Computed values

MgHfZrPd (space group P4mm) / DFT-r2SCAN / conventional cell volume (4 atoms) 79.41 Å³
Zn6SnSiNF (space group F-43m) / r²SCAN+SOC / cell volume 614.9 Å³ / number of formula units Z 4
FeIrRh (space group Amm2, orthorhombic) / DFT-r2SCAN / volume of the conventional unit cell 161.9 Å³ / number of formula units Z 4 / volume per atom 13.49 Å³
Ba2NaO12Sr2Ta3 (space group Fmmm, orthorhombic) / DFT-HSE06 / cell volume 1103 Å³ / number of atoms in the cell 80
thallium cobalt trichloride (TlCoCl3) (space group P63/mmc, hexagonal) / DFT-r2SCAN / cell volume 245.3 Å³ / number of atoms in the cell 10
K2Na2S3SeZr (space group Cm, monoclinic) / MACE-MPA-0 (machine-learned potential) (remark: doubtful: the cells may differ in a second way, such as a distortion that only some of them made, so their differences needn't come from the stated change) / volume of the unit cell 626.5 Å³ / number of atoms in the cell 18
Ir3Nb2 (space group Immm, orthorhombic) / DFT-PBEsol / volume of the unit cell 153.3 Å³ / number of atoms in the cell 10
CuSe2Zr6 (space group P-62m, hexagonal) / DFT-r2SCAN / unit cell volume (9 atoms) 177.3 Å³